ZnTiN2 in Pna21 by DFT-r2SCAN -> phonon free energy Fph(50 K) 72 meV/atom, phonon free energy Fph(100 K) 71 meV/atom, phonon free energy Fph(200 K) 63 meV/atom, phonon free energy Fph(298 K) 48 meV/atom, phonon free energy Fph(600 K) -33 meV/atom, phonon free energy Fph(1000 K) -195 meV/atom
Ba3GdRu2O9 in P63/mmc by DFT-r2SCAN -> phonon free energy Fph(50 K) 53 meV/atom, phonon free energy Fph(100 K) 50 meV/atom, phonon free energy Fph(200 K) 36 meV/atom, phonon free energy Fph(298 K) 14 meV/atom, phonon free energy Fph(600 K) -94 meV/atom, phonon free energy Fph(1000 K) -293 meV/atom
Rb2ZrAs2S6 in P-3 by r2SCAN+rVV10 -> phonon free energy Fph(50 K) 32 meV/atom, phonon free energy Fph(100 K) 27 meV/atom, phonon free energy Fph(200 K) 5 meV/atom, phonon free energy Fph(298 K) -27 meV/atom, phonon free energy Fph(600 K) -168 meV/atom, phonon free energy Fph(1000 K) -413 meV/atom
ZrRh3B in Pm-3m by DFT-r2SCAN -> phonon free energy Fph(50 K) 43 meV/atom, phonon free energy Fph(100 K) 40 meV/atom, phonon free energy Fph(200 K) 23 meV/atom, phonon free energy Fph(298 K) -4 meV/atom, phonon free energy Fph(600 K) -127 meV/atom, phonon free energy Fph(1000 K) -348 meV/atom
Mn3Ni5 in Cmmm by DFT-r2SCAN -> phonon free energy Fph(50 K) 38 meV/atom, phonon free energy Fph(100 K) 37 meV/atom, phonon free energy Fph(200 K) 23 meV/atom, phonon free energy Fph(298 K) 0.0 meV/atom, phonon free energy Fph(600 K) -113 meV/atom, phonon free energy Fph(1000 K) -323 meV/atom
K2Nd2IrO7 in R-3c by DFT-r2SCAN -> phonon free energy Fph(50 K) 54 meV/atom, phonon free energy Fph(100 K) 52 meV/atom, phonon free energy Fph(200 K) 39 meV/atom, phonon free energy Fph(298 K) 17 meV/atom, phonon free energy Fph(600 K) -87 meV/atom, phonon free energy Fph(1000 K) -282 meV/atom
Sr4LaO(BO3)3 in Cm by DFT-r2SCAN -> phonon free energy Fph(50 K) 79 meV/atom, phonon free energy Fph(100 K) 77 meV/atom, phonon free energy Fph(200 K) 66 meV/atom, phonon free energy Fph(298 K) 47 meV/atom, phonon free energy Fph(600 K) -44 meV/atom, phonon free energy Fph(1000 K) -217 meV/atom
SnVS3 in Pnma by r2SCAN+rVV10 -> phonon free energy Fph(50 K) 36 meV/atom, phonon free energy Fph(100 K) 32 meV/atom, phonon free energy Fph(200 K) 14 meV/atom, phonon free energy Fph(298 K) -14 meV/atom, phonon free energy Fph(600 K) -143 meV/atom, phonon free energy Fph(1000 K) -372 meV/atom
CH2HgN5 in P21/c by r2SCAN+rVV10 -> phonon free energy Fph(50 K) 164 meV/atom, phonon free energy Fph(100 K) 162 meV/atom, phonon free energy Fph(200 K) 152 meV/atom, phonon free energy Fph(298 K) 138 meV/atom, phonon free energy Fph(600 K) 71 meV/atom, phonon free energy Fph(1000 K) -61 meV/atom
BiMg2InO6 in R3 by DFT-r2SCAN -> phonon free energy Fph(50 K) 66 meV/atom, phonon free energy Fph(100 K) 65 meV/atom, phonon free energy Fph(200 K) 57 meV/atom, phonon free energy Fph(298 K) 42 meV/atom, phonon free energy Fph(600 K) -40 meV/atom, phonon free energy Fph(1000 K) -204 meV/atom